| Formula | Symmetry | Case | Theory | Remark | Result |
|---|---|---|---|---|---|
| IrPt | #221 | - | rev-vdW-DF2 | - | calculated electronic band gap 0.00 eV |
| TiTaCo2Si2 | #38 | under biaxial strain of -3.6% in the (010) plane | HSE06 hybrid DFT | - | N(E) within ~0.2 eV of EF 0.501 states/eV per atom; energy relative to the unstrained structure 21.22 meV atom⁻¹; average in-plane normal stress (+ tensile, − compressive) -6.193 GPa |
| BaYSe2F | #123 | La substituting for Y (La(Y)), 1-in-8 replacement | PET-OMAD-S (machine-learned potential) | - | substitution energy 1.28 eV |
| Sr4Pd2Al3 | #12 | - | r2SCAN meta-GGA | - | Sr 4d PDOS at EF (states/eV/Sr atom) 0.55; Pd 4d PDOS at EF (states/eV/Pd atom) 0.20; Al 3p PDOS at EF (states/eV/Al atom) 0.55 |
| Ta3W(PO4)6 | R3 | - | r2SCAN+U | - | Ta 5d electron count per atom (filled states) 2.3; normalized first moment of the occupied Ta 5d projected density of states about the VBM -7.25 eV; W 5d electron count per atom (filled states) 3.9; normalized first moment of the occupied W 5d projected density of states about the VBM -2.53 eV; P 3p electron count per atom (filled states) 1.0; normalized first moment of the occupied P 3p projected density of states about the VBM -7.76 eV |
| Pb3GeO5 | P21 | - | Boltzmann equation in r2SCAN | - | r2SCAN BTE coherent share of κ_lat at 300 K 33.28 %; max/min LTC anisotropy at 300 K (DFT-r2SCAN + BTE) 1.24; lowest principal lattice thermal conductivity at 300 K from the phonon Boltzmann equation with r2SCAN force constants 0.81 W/m-K; mean relative spectral width of the phonon modes at 300 K from Boltzmann transport theory at the r²SCAN level 6.44 %; r2SCAN direction-averaged lattice thermal conductivity κL at 300 K 0.878 W/m-K |
| C6H3OP | #62 | - | r2SCAN+rVV10 | - | ΔEf 0.43 eV atom⁻¹ |
| Y2Si2O7 | Pnma | - | r2SCAN shifted to the HSE06 gap | - | E_onset (direct absorption, α = 1/μm) 7.62 eV; calculated onset–gap separation (E_onset − E_gap) 0.59 eV; E_onset (direct absorption, α = 10/μm) 8.03 eV; α at 589 nm (direct transitions only) 0.00 per μm; ideal PCE at 0.5 μm absorber thickness (direct transitions only) 0.0 % |
| K2SrCdSb2 | P-4m2 | - | DFT (PBEsol) | - | min. optical phonon freq. at Γ (imag. as negative) 58.97 cm⁻¹ |
| SrIrZn3 | #12 | - | r2SCAN meta-GGA | - | (ρλ)_max (worst transport axis) 41.9 ×10⁻¹⁶ Ω m² |
| BaHf2O5 | #12 | - | HSE06 hybrid DFT | - | calculated smallest direct gap 5.47 eV; calculated band-gap energy (incl. SOC) 5.11 eV; calculated smallest direct gap including spin–orbit coupling (SOC) 5.45 eV |
| W6Ag | #148 | - | PET-OMAD-S (machine-learned potential) | - | elastic constant C44 87.16 GPa; Hill-averaged Poisson ratio 0.344; longitudinal acoustic velocity (polycrystalline average) 4.711 km s⁻¹; polycrystalline transverse sound velocity 2.297 km s⁻¹; Debye temperature ΘD from the average sound velocity 306.4 K |
| CaPd(CO3)2 | #148 | - | r2SCAN meta-GGA | - | separation of the two highest valence bands in the VBM spin channel 0.03 eV |
| Mo2GaN | #194 | - | r2SCAN meta-GGA | - | V/N 12.7 Å³ per atom |
| SrAl2P2 | #194 | - | r2SCAN meta-GGA | - | hydrostatic pressure coefficient of the energy gap -32.3 meV/GPa; calculated volume deformation potential of the band gap aV 2.23 eV; bulk modulus under hydrostatic loading 69.1 GPa |
| LaRuSn2 | #63 | - | r2SCAN meta-GGA | - | La 5d PDOS at EF (states/eV/La atom) 0.59; La 4f PDOS at EF (states/eV/La atom) 0.068; Ru 4d PDOS at EF (states/eV/Ru atom) 0.69; Sn 5s PDOS at EF (states/eV/Sn atom) 0.031; Sn 5p PDOS at EF (states/eV/Sn atom) 0.26 |
| CuRhO2 | #194 | T/K = 600 | r2SCAN meta-GGA | - | lattice thermal conductivity κL 34 W/m-K; isotopically pure lattice thermal conductivity 34 W/m-K; κ_lat (grain size 100 nm) 20 W/m-K; lattice thermal diffusivity 10 mm²/s; volumetric heat capacity at constant volume 3.26 MJ/(m³ K); heat-capacity-weighted anharmonic phonon linewidth as a percentage of frequency 1.0 |
| MnRu5Al4 | #123 | - | MACE-MPA-0 (machine-learned potential) | - | bulk modulus B 211 GPa |
| Ti2Ag | #139 | - | r2SCAN meta-GGA | - | Ti 3d PDOS at EF (states/eV/Ti atom) 0.61; Ag 4d PDOS at EF (states/eV/Ag atom) 0.036 |
| Chevrel phase LiMo6S8 | - | - | r2SCAN meta-GGA | - | elastic stiffness constant C11 98.5 GPa; elastic stiffness constant C12 46.7 GPa; elastic stiffness constant C13 52.4 GPa; elastic stiffness constant C33 160 GPa; elastic stiffness constant C44 38.8 GPa; elastic stiffness constant C14 15.4 GPa |
| NZP-type SrZr4(PO4)6 | - | holes | r2SCAN + spin-orbit coupling | The holes are so heavy that they may hop rather than move in bands, which the calculation assumes | maximum power factor per unit relaxation time (PF/τ) at 300 K 3.4 ×10¹⁰ W/(m K² s); maximum power factor per unit relaxation time (PF/τ) at 600 K 3.3 ×10¹⁰ W/(m K² s); maximum power factor per unit relaxation time (PF/τ) at 900 K 3.4 ×10¹⁰ W/(m K² s) |
| Hf5Sn3 | #193 | - | r2SCAN meta-GGA | - | average interband dielectric loss factor ε″ over the 800–2500 nm band 28 |
| BaHfP2 | R-3m | - | vdW-DF-C09 | - | min. optical phonon freq. at Γ (imag. as negative) 89.43 cm⁻¹ |
| NaTl2V3F12 | R-3m | - | HSE06 hybrid DFT | - | calculated smallest direct gap 3.02 eV; calculated band-gap energy (incl. SOC) 3.02 eV |
| C24H14N2 | #4 | - | r2SCAN+rVV10 | - | ΔE(VB1–VB2) 0.00 eV |
| KTeOF3 | #86 | - | r2SCAN meta-GGA | - | high-frequency dielectric constant 2.53; ionic permittivity 6.21; optical refractive index 1.59; birefringence Δn 0.028; below-bandgap Fresnel reflectance 0.052; electronic polarizability volume 8.07 Å³ per formula unit |
| ThRhSi3 | #107 | - | r2SCAN meta-GGA | - | phonon energy at 50% accumulation of the 77 K electrical resistivity 15 meV |
| SrPdCl6 | R-3m | - | DFT (PBEsol) | - | calculated electronic band gap 0.77 eV |
| Hf2CuGe2 | #127 | - | r2SCAN meta-GGA | - | volumetric mass density 11.12 g/cm³; decomposition energy (negative if stable) 125 meV atom⁻¹; cohesive energy (E_coh) 5.39 eV atom⁻¹; density of states at the Fermi energy 0.23 per eV per atom |
| Zr10CrSb5 | #97 | - | r2SCAN meta-GGA | - | bulk modulus B 115 GPa |
| MoCl3 | Pm-3m | at 1 GPa | r2SCAN meta-GGA | - | index of refraction n for 193 nm light 1.706 |
| ScPSe2S2 | #2 | T/K = 300 | r2SCAN+rVV10 | - | cubic force at classical thermal amplitudes (% of harmonic) 16; % of heat-carrying phonon scattering from 4ph processes 8; percentage of lattice thermal conductivity from wave-like tunnelling 5 |